Calculated properties

r²SCAN+rVV10 run on Fr₂PaBr₆ (francium protactinium bromide) in Fm3̄m, no. 225 finished: volume of the conventional unit cell (36 atoms) = 1379 Å³, volume per atom = 38.30 Å³
r²SCAN+rVV10 run on InB₂Sb₃ in Fmm2, no. 42 finished: volume of the conventional unit cell (Z = 4) = 618.8 Å³
r2SCAN meta-GGA run on Sc3MgFeCo in R3m finished: volume of the conventional unit cell (hexagonal axes) = 1354 Å³, number of formula units Z = 12, volume per atom = 18.81 Å³
r2SCAN meta-GGA run on Na₂GeTeO₆ in R3, no. 146 finished: volume of the conventional unit cell (hexagonal axes) = 359.4 Å³, number of formula units Z = 3
PET-OMat-S (machine-learned potential) run on Ti-Co-Rh compound Ti₂Co₃Rh₃ in R3̄m, no. 166 finished: volume of the conventional unit cell (hexagonal axes, 24 atoms) = 312.9 Å³
DFT (PBE) run on CaHfO₂F₂ in R3m, no. 160 finished: volume of the conventional unit cell (hexagonal axes, 18 atoms) = 224.5 Å³
r2SCAN meta-GGA run on PaP₂ (protactinium phosphide) in C2/m, no. 12 finished: volume of the conventional unit cell = 256.9 Å³, number of formula units Z = 4
vdW-DF-C09 run on Sr₂IrH₅ (strontium iridium hydride) in I4mm, no. 107 finished: volume of the conventional unit cell = 214.5 Å³, number of formula units Z = 2
MACE-MPA-0 (a learned potential that was trained on PBE), at its own relaxed structure and not DFT's run on MoPt in Pmma finished: volume of the conventional unit cell (4 atoms) = 60.80 Å³
N12 run on Ta-Sn compound Ta₃Sn in P4/mmm, no. 123 finished: volume of the conventional unit cell = 72.89 Å³, number of formula units Z = 1
DFT (PBEsol) run on cubic perovskite CsMgF₃ finished: volume of the conventional unit cell = 72.82 Å³, number of atoms in the cell = 5
vdW-DF3-opt1 run on Ta-Ag compound Ta₃Ag₂ in Fmmm, no. 69 finished: volume of the conventional unit cell (20 atoms) = 345.8 Å³
RPBE run on ZrWC (zirconium tungsten carbide) in Ima2, no. 46 finished: volume of the conventional unit cell (12 atoms) = 164.0 Å³
MEAM (force field) run on V-Pd compound VPd in Pmma, no. 51 finished: volume of the conventional unit cell (Z = 2) = 57.43 Å³, volume per atom = 14.36 Å³
r2SCAN meta-GGA run on Sr-Pt-Cu compound SrPtCu₂ in R3m, no. 160 finished: volume of the conventional unit cell (hexagonal axes) = 248.8 Å³, number of atoms in the cell = 12, volume per atom = 20.73 Å³
r²SCAN-L run on Ti₂Ge (titanium germanide) in P4/nmm, no. 129 finished: volume of the conventional unit cell = 98.05 Å³, number of formula units Z = 2